VCa2O4Cl (space group Pbcm, No. 57), calculated at 600 K | r2SCAN | wavenumber below which modes carry 50% of the heat in a polycrystal with 100 nm grains: 79 cm⁻¹ | wavenumber below which modes carry 90% of the heat in a polycrystal with 100 nm grains: 423 cm⁻¹
GdZnPO (space group R-3m), at 600 K | r2SCAN | wavenumber below which modes carry 50% of the heat in a polycrystal with 100 nm grains: 72 cm⁻¹ | wavenumber below which modes carry 90% of the heat in a polycrystal with 100 nm grains: 133 cm⁻¹
BiLiF4 (space group I41/a, No. 88), calculated at 300 K | r2SCAN | wavenumber below which modes carry 50% of the heat in a polycrystal with 100 nm grains: 43 cm⁻¹ | wavenumber below which modes carry 90% of the heat in a polycrystal with 100 nm grains: 258 cm⁻¹
4H-PbI2 (space group P63mc), at 300 K | r2SCAN+rVV10 | wavenumber below which modes carry 50% of the heat in a polycrystal with 100 nm grains: 27 cm⁻¹ | wavenumber below which modes carry 90% of the heat in a polycrystal with 100 nm grains: 86 cm⁻¹
SnPtS (space group Pca21, No. 29), calculated at 600 K | r2SCAN | wavenumber below which modes carry 50% of the heat in a polycrystal with 100 nm grains: 64 cm⁻¹ | wavenumber below which modes carry 90% of the heat in a polycrystal with 100 nm grains: 107 cm⁻¹
Sr3TeS2 (space group P-3m1, No. 164), calculated at 600 K | r2SCAN+rVV10 | wavenumber below which modes carry 50% of the heat in a polycrystal with 100 nm grains: 66 cm⁻¹ | wavenumber below which modes carry 90% of the heat in a polycrystal with 100 nm grains: 124 cm⁻¹
Bi2HoO4I (space group P4/mmm, No. 123), calculated at 300 K | r2SCAN | wavenumber below which modes carry 50% of the heat in a polycrystal with 100 nm grains: 73 cm⁻¹ | wavenumber below which modes carry 90% of the heat in a polycrystal with 100 nm grains: 306 cm⁻¹
BaCdO2 (space group Pnma), at 300 K | r2SCAN | wavenumber below which modes carry 50% of the heat in a polycrystal with 100 nm grains: 65 cm⁻¹ | wavenumber below which modes carry 90% of the heat in a polycrystal with 100 nm grains: 147 cm⁻¹
GaInBa2O5 (space group Imma, No. 74), calculated at 300 K | r2SCAN | wavenumber below which modes carry 50% of the heat in a polycrystal with 100 nm grains: 89 cm⁻¹ | wavenumber below which modes carry 90% of the heat in a polycrystal with 100 nm grains: 448 cm⁻¹
Li8SiO6 (space group P63cm), at 600 K | r2SCAN | wavenumber below which modes carry 50% of the heat in a polycrystal with 100 nm grains: 114 cm⁻¹ | wavenumber below which modes carry 90% of the heat in a polycrystal with 100 nm grains: 233 cm⁻¹
FeSnB2O6 (space group P-1, No. 2), calculated at 600 K | r2SCAN+U | wavenumber below which modes carry 50% of the heat in a polycrystal with 100 nm grains: 106 cm⁻¹ | wavenumber below which modes carry 90% of the heat in a polycrystal with 100 nm grains: 276 cm⁻¹
ordered MgTe0.8S0.2 (space group P3m1, No. 156), calculated at 300 K | r2SCAN+rVV10 | wavenumber below which modes carry 50% of the heat in a polycrystal with 100 nm grains: 53 cm⁻¹ | wavenumber below which modes carry 90% of the heat in a polycrystal with 100 nm grains: 107 cm⁻¹